Compound & Space group & Functional & Result \\
\hline
wurtsalt ZnZrN2 & P3m1 & r2SCAN+rVV10 & shear modulus 89 GPa; elastic modulus 231 GPa \\
Ba2CdBi2 & Cmc2_1 & r2SCAN+rVV10 & shear modulus 16.2 GPa; elastic modulus 41.1 GPa; Poisson ratio 0.27; volumetric mass density 6.80 g/cm3; bulk modulus 28.4 GPa; universal anisotropy factor A_U 1.0 \\
CaRh6Ge3Sb & P-6m2 & DFT-r2SCAN & shear modulus 69.7 GPa; elastic modulus 185 GPa; Poisson ratio 0.32; volumetric mass density 9.33 g/cm3; bulk modulus 175 GPa; universal anisotropy factor A_U 0.14 \\
Ti2NiZn & P4mm & DFT-r2SCAN & shear modulus 54.6 GPa; elastic modulus 145 GPa; Poisson ratio 0.33; volumetric mass density 6.40 g/cm3; bulk modulus 140 GPa; universal anisotropy factor A_U 1.8 \\
KInSe & Pmn2_1 & r2SCAN+rVV10 & shear modulus 9 GPa; elastic modulus 24 GPa \\
YGe4 & P-3m1 & DFT-r2SCAN & shear modulus 50 GPa; elastic modulus 122 GPa \\
RbSbTeO6 & Imma & DFT-r2SCAN & shear modulus 89 GPa; elastic modulus 216 GPa \\
Ba2AgBiO6 & C2/m & DFT-r2SCAN & shear modulus 26.7 GPa; elastic modulus 72.0 GPa; Poisson ratio 0.35; volumetric mass density 7.27 g/cm3; bulk modulus 56.2 GPa; universal anisotropy factor A_U 4.5 \\
SrTa2O6 & C2/m & DFT-r2SCAN & shear modulus 52.0 GPa; elastic modulus 133 GPa; Poisson ratio 0.28; volumetric mass density 6.85 g/cm3; bulk modulus 97.1 GPa; universal anisotropy factor A_U 1.0 \\
LiPb2B5O10 & P2_1/m & DFT-r2SCAN & shear modulus 30.3 GPa; elastic modulus 77.6 GPa; Poisson ratio 0.28; volumetric mass density 5.17 g/cm3; bulk modulus 55.5 GPa; universal anisotropy factor A_U 1.5 \\
TiTaSi & P-62m & DFT-r2SCAN & shear modulus 104 GPa; elastic modulus 264 GPa; Poisson ratio 0.27; volumetric mass density 9.09 g/cm3; bulk modulus 190 GPa; universal anisotropy factor A_U 0.16 \\
Y2CoNi9 & Pmma & DFT-r2SCAN & shear modulus 74 GPa; elastic modulus 192 GPa \\